{"compound": "Ag1 Cu3 Nb4 O12", "space_group": "P1", "method": "r²SCAN", "average distance d_avg from Ag to the 3 nearest atoms [Å]": 2.232}